First-principles data

Zr4InC2S (P-6m2) / r2SCAN meta-GGA / small-sphere absorption in water over the 400–700 nm range 16 μm²/μm³ / small-sphere absorption in water over the 700–1350 nm range 5.6 μm²/μm³
Ca2ZrO4 (Pbam), lithium dopant on a calcium site (LiCa) / r²SCAN with HSE06 band edges (remark: further charges may be stable) / (0/-1) charge transition level above the VBM 0.93 eV / (0/-1) charge transition level below the CBM 4.54 eV
Sn2ClF3 (P213) / r2SCAN meta-GGA / one-dimensional rms displacement of Sn atoms at 298 K 0.153 angstrom / one-dimensional rms displacement of Cl atoms at 298 K 0.184 angstrom / one-dimensional rms displacement of F atoms at 298 K 0.154 angstrom
paraelectric SbSI, structure relaxed with r2SCAN+rVV10 / DD-r²SCANH with spin-orbit coupling / computed energy gap 2.18 eV [experiment: optical gap 1.95 eV (paraelectric, 300 K, optical absorption edge)]
rhombohedral CdCN2(01-12) with a hexagonal Zr(0001) overlayer / r²SCAN+rVV10 / closest atomic contact across the interface 2.23 angstrom / potential step due to the interface dipole 0.98 eV
TaAs2 (C2/m) / r²SCAN + SOC (remark: The undoped crystal's own electrons and holes change the coefficient by 10 μV/K or more up to 10²⁰ per cm³ at 300 K, up to 10²⁰ at 600 K and up to 10²¹ at 900 K, and the second set's often at heavier doping and lower temperature too. Those values, of which some even have their sign reversed, hang on the overlap, and on giving electrons and holes the same relaxation time. r2SCAN can close a real gap. HSE06 gives these bands no gap) / electrical conductivity divided by relaxation time (undoped, third-best conducting axis, 300 K) 16 ×10¹⁸ per Ω m s / electrical conductivity divided by relaxation time (undoped, third-best conducting axis, 600 K) 22 ×10¹⁸ per Ω m s / electrical conductivity divided by relaxation time (undoped, third-best conducting axis, 900 K) 28 ×10¹⁸ per Ω m s
TiNiIr (P63/mmc) / r2SCAN meta-GGA / small-sphere absorption in water over the 400–700 nm range 7.3 μm²/μm³ / small-sphere absorption in water over the 700–1350 nm range 4.2 μm²/μm³
YRh5/CdSe(000-1) Schottky junction / r²SCAN with HSE06 band edges (remark: this method failed its lab check) / Φ_Bp 1.32 eV
Pu2VCl8 (C2/m) / r²SCAN+U+rVV10 / local magnetic moment on Pu 4.69 μB / local magnetic moment on V 2.49 μB
CsRbLi2I4 (Imm2), (100) biaxial strain, ε = -2% / r2SCAN meta-GGA / ΔE vs. the undeformed cell 2.475 meV/atom / mean in-plane stress (negative in compression) -0.483 GPa
FePd12Bi3 (P4/mmm) / r2SCAN meta-GGA / computed band-gap energy (incl. SOC) 0.00 eV
Hf5Sn3 (P63/mcm) / r2SCAN meta-GGA / mean interband ε″ (800–2500 nm) 28
reidite (ZrSiO4) (I4_1/a), zirconium self-interstitial (Zr_i), under the most favorable growth conditions for the defect / r²SCAN with HSE06 band edges (remark: further charges may be stable) / formation energy with the Fermi level at midgap 3.38 eV
Sc2Zn6Si3 (P-62m) / r2SCAN meta-GGA / ħω_p (intraband, unscreened) 2.24 eV / minimum principal-axis bare plasma energy ħω_p,min 2.12 eV / position of the lowest plasmon resonance 14.90 eV / solar-weighted absorptance of an optically thick sample 43 % / T_lum (film thickness 10 nm) 12 % / width of the hyperbolic frequency range 0.00 eV
Mn2Pd7Sn3 (I4/mmm), (116) surface / r2SCAN meta-GGA / γ_surf 1.11 J/m²
YbPt(CO3)2 (P-1) / r2SCAN meta-GGA / E_f -1.64 eV atom⁻¹